Simulation summary

At the PET-OMat-S (machine-learned potential) level, In4Au8BiSb3 in Fmm2 shows a unit cell volume (Z = 4) of 1548 Å³.

At the rMS-RPBEl level, K2NaZnF6 in Fm-3m shows a unit cell volume of 633.7 Å³ and a number of formula units Z of 4.

At the GAM level, Pb5SeTe4 in C2/m shows a unit cell volume (20 atoms) of 748.6 Å³ and a volume per atom of 37.43 Å³.

At the PBE+D3(BJ) level, ZrSeTe in P3m1 shows a unit cell volume of 79.39 Å³ and a number of formula units Z of 1.

According to MEAM (force field), Co3Ni in R-3m has a unit cell volume (hexagonal axes) of 132.2 Å³, a number of atoms in the cell of 12 and a volume per atom of 11.02 Å³.

According to r²SCAN, TaRe2Si2 in I4/mmm has a unit cell volume (10 atoms) of 142.2 Å³.

According to r²SCAN, MgIrZn2 in Fm-3m has a unit cell volume (Z = 4) of 230.6 Å³.

According to rev-vdW-DF2, BaSrMg in F-43m has a unit cell volume (Z = 4) of 612.2 Å³ and a volume per atom of 51.01 Å³.